monoclinic SnMoF6 (space group C2/m, no. 12) / r2SCAN+U / calculated density 3.65 g cm⁻³
rhombohedral BiAlO3 (space group R3c), Sb substituting for Bi, 1 in 8 / DD-r2SCANH / calculated largest gap near EF 4.426 eV / calculated ε(lowest unoccupied) − ε(highest occupied) 4.426 eV
rhombohedral SiP2S6 (space group R3, no. 146) / r²SCAN / no 2.742 / index of refraction for c-polarized light 2.107
palmierite-type Ba3V2O8, substitutional F on the O site, site 6c at 0 0 0.33 / r2SCAN with HSE06 band edges (remark: further charges may be stable) / unpaired electron count at charge +1 0.00 / unpaired electron count at charge 0 1